Calculated properties

With r2SCAN+rVV10, we obtain for C11H20N2O (P21) a C–H nearest-neighbor distance of 1.09 Å, a C–O nearest-neighbor distance of 1.23 Å and a C–N nearest-neighbor distance of 1.38 Å.
Calculations on Y2Ni2Cu (C2/c) with r2SCAN meta-GGA yield a d_NN(Ni–Ni) of 2.43 Å, a Ni–Cu nearest-neighbor distance of 2.50 Å and an Y–Ni nearest-neighbor distance of 2.82 Å.
Calculations on LiBaMoN3 (Cmcm) with r2SCAN meta-GGA yield a Mo–N nearest-neighbor distance of 1.80 Å, a Li–N nearest-neighbor distance of 2.17 Å and a Ba–N nearest-neighbor distance of 2.83 Å.
With r2SCAN meta-GGA, we obtain for TiCuSn (P63/mmc) a Cu–Sn nearest-neighbor distance of 2.54 Å and a Ti–Cu nearest-neighbor distance of 2.94 Å.